Computed values

[r2SCAN+rVV10] C6H14N2 in No. 14: Vzz(N) = -10.8 ×10²¹ V/m², N-site field-gradient asymmetry parameter = 0.02, N quadrupolar coupling magnitude = 5.34 MHz, highest pure quadrupole resonance frequency of nitrogen = 4.03 MHz